{"compound": "LiNa2NiO5Sb", "space_group": "P-1, #2", "method": "r2SCAN+U", "remark": "the magnetic order is undecided", "total magnetic moment [μB/formula unit]": 2.0}
{"compound": "Cl4GeI", "space_group": "P-1, #2", "method": "optB86b-vdW", "net magnetic moment [μB/formula unit]": 0.00}
{"compound": "In4Si (indium silicide)", "space_group": "P21/m, #11", "method": "r²SCAN", "magnetic moment per formula unit [μB]": 0.00}
{"compound": "potassium thioantimonite (K3SbS3)", "space_group": "P213, #198", "method": "r2SCAN+rVV10", "total spin moment [μB per formula unit]": 0.00}
{"compound": "HfMnSi", "space_group": "Pnma", "method": "r²SCAN", "total spin moment [μB per formula unit]": 0.00}
{"compound": "EuCuGe3 (europium copper germanide)", "space_group": "I4mm, #107", "method": "vdW-DF2", "remark": "another spin order may be lower", "magnetic moment per formula unit [μB]": 6.90}
{"compound": "Cl31Re8Se8Te8Tl", "space_group": "P1, #1", "method": "HSE06+D3", "net moment [μB/formula unit]": 0.00}
{"compound": "Ge2Sb2Se3Te2", "space_group": "P-3m1, #164", "method": "vdW-DF-cx", "net magnetic moment [μB per formula unit]": 0.00}
{"compound": "Cu6Ge19O32", "space_group": "P2/m, #10", "method": "r²SCAN", "magnetic moment [μB/formula unit]": 0.00}
{"compound": "TaVCoB5 (tantalum vanadium cobalt boride)", "space_group": "Amm2, #38", "method": "r²SCAN", "magnetic moment [μB/formula unit]": 0.00}
{"compound": "Mg-Al compound MgAl", "space_group": "P4/mmm, #123", "method": "r²SCAN", "net magnetic moment [μB/formula unit]": 0.00}
{"compound": "epsilon-tricobalt nitride", "method": "r²SCAN", "net magnetic moment [μB per formula unit]": 0.00}
{"compound": "tungsten tetrafluoride (WF4)", "space_group": "I4/mmm, #139", "method": "r2SCAN+U", "net magnetic moment [μB/formula unit]": 0.00}
{"compound": "Tl3PO4", "space_group": "P63", "method": "HSE", "magnetic moment per formula unit [μB]": 0.00}
{"compound": "V-Al compound VAl5", "space_group": "P6322, #182", "method": "r²SCAN", "net moment [μB/formula unit]": 0.00}
{"compound": "WTeSe", "space_group": "R3m", "method": "r2SCAN+D4", "magnetic moment [μB/formula unit]": 0.00}